We ran r2SCAN on Ag4Sb3AsSe4 (Pm) and found that its mean Sb–neighbor distance (4 nearest neighbors) is 2.753 Å and its mean As–neighbor distance (4 nearest neighbors) is 2.627 Å.